DFT results

Within r2SCAN+rVV10, BiTeCl in P3m1, No. 156 is found to have a relaxation strain of the exfoliated layer of 0.0 %, a bulk interlayer spacing of 6.32 angstrom and a shortest interatomic distance between layers of 3.79 angstrom.
Within r2SCAN+rVV10, Zr$_5$Se$_8$ in Cm, No. 8 is found to have a relaxation strain of the exfoliated layer of 0.0 %, a bulk interlayer spacing of 12.71 angstrom and a shortest interatomic distance between layers of 3.70 angstrom.
Within r2SCAN+rVV10, BaSrIrGe in R3m, No. 160 is found to have a relaxation strain of the exfoliated layer of 1.5 %, a bulk interlayer spacing of 8.57 angstrom and a shortest interatomic distance between layers of 4.99 angstrom.